First-principles data

crystal; symmetry; method; real part of the dielectric function at 633 nm; imaginary part of the dielectric constant at a wavelength of 633 nm
Bi3Sn2In7; P2/m, no. 10; r2SCAN+rVV10; -35; 28
Sn4AgSc2; I4/mmm, no. 139; r2SCAN; -5.8; 25
Zn4IrRhSi2; P-6m2, no. 187; r2SCAN; 3.8; 11
Ba2MgPd3Sb4; P-4m2; r2SCAN+rVV10; 1.1; 5.8